| formula | symmetry | case | measured | theory | remark | result |
|---|---|---|---|---|---|---|
| KCoCrSe3 | P21/m | - | - | r2SCAN | - | enthalpy of formation -0.9 eV atom⁻¹ |
| LaMnGe2 (lanthanum manganese germanide) | Cmcm, #63 | - | - | r2SCAN | - | magnitude of e²qQ/h at the Mn site 3.09 MHz; highest ν_NQR(Mn) 0.925 MHz |
| K2MnU2S6 (potassium manganese uranium sulfide) | C2/m, #12 | - | - | r2SCAN+rVV10 | - | site-resolved magnetic moment (Mn) 4.38 μ_B; site-resolved magnetic moment (U) 1.96 μ_B |
| P21 Te2O5(001) on top of P63mc GaN(10-10) | - | - | - | r2SCAN+rVV10 | - | separation work 1.35 J/m2; shortest distance across the interface 1.87 Å; interfacial dipole shift 0.969 eV |
| AlB2FeO6 | R-3, #148 | - | - | r2SCAN+U and HSE06 | - | high-frequency dielectric constant 3.64; ε_ion 6.97; RI 1.91; birefringence magnitude 0.089; R (below Eg) 0.098; electronic dipole polarizability 9.46 Å³ per formula unit |
| cadmium sulphide | R3m, #160 | (0001) plane strained biaxially by +2.25% | - | Stillinger-Weber (force field) | - | minimum optical phonon frequency ω_min at the Γ point (imaginary modes negative) 53.51 cm⁻¹ |
| BiSb3Te6 | R3m | - | - | r2SCAN shifted to the HSE06 gap+SOC | - | calculated offset of the absorption onset above the band gap 0.09 eV; direct absorption onset at α = 10 μm⁻¹ 0.83 eV; coefficient of direct absorption for 589 nm light 110 per μm; ideal PCE at 0.5 μm absorber thickness (direct transitions only) 1.7 % |
| Ca4Bi6O13 (calcium bismuth oxide) | Amm2, #38 | (120) surface plane, top layer 3 O, then Ca | - | r2SCAN | - | surface energy 0.7 J/m2 |
| Cu3AuF8 (copper gold fluoride) | C2/m, #12 | - | - | r2SCAN+rVV10 | not the ground state | maximum spin magnetic moment on a single atom 0.781 μ_B; ΔH_mix relative to AuF2 (Cmce) and CuF2 (Cmce) 7.686 meV/atom |
| La2IrPd3Ge4 | P4mm | (113) surface | - | r2SCAN | - | surface energy 1.2 J/m2 |
| Ir2HfAl | I4/mmm | - | - | r2SCAN | - | resistivity temperature coefficient α at 300 K 0.35 % per K; 77 K resistivity 2.3 μΩ-cm; 300 K resistivity of a 8 nm line along the most conductive of the three axes 6.6 μΩ-cm; current-weighted average electron MFP ⟨ℓ⟩ at 300 K 16 nm; Drude momentum relaxation time at 300 K 15 fs; κel at 300 K from the Wiedemann–Franz relation 63 W/m-K |
| TlYCl6 | R-3 | - | - | r2SCAN+rVV10 | - | energy above the convex hull 44 meV/atom; cohesion energy 3.60 eV atom⁻¹; D_calc 3.99 g/cm3; formation energy per atom including spin-orbit coupling -1.766 eV atom⁻¹ |
| InSb2Se | Cm, #8 | - | - | r2SCAN+rVV10 | - | maximum ρλ over the transport axes 53.7 ×10⁻¹⁶ Ω m² |
| D022-Mn3Ga | I4/mmm | - | saturation moment per atom = 0.1 μB (D0_22) | r2SCAN | not the ground state | magnetic moment per atom 1.5 μB per atom |
| FrAu intermetallic | Pm-3m, #221 | - | - | r2SCAN | - | energy above the convex hull 8 meV/atom; D_calc 8.52 g/cm3; formation energy per atom including spin-orbit coupling -0.258 eV atom⁻¹ |
| Hf3Pd4P4 (hafnium palladium phosphide) | Pm, #6 | - | - | r2SCAN | - | D_calc 9.88 g/cm3; energy above the convex hull of competing phases 10 meV/atom; cohesion energy 5.46 eV atom⁻¹; total DOS at the Fermi energy 0.09 per eV per atom |